Calculated properties

| Crystal | Symmetry | Method | Phonon energy at which the cumulative resistivity at 77 K reaches 50% of its total [meV] |
|---|---|---|---|
| Ti4MoIr3 | I4/mmm | PBEsol + spin-orbit coupling | 13 |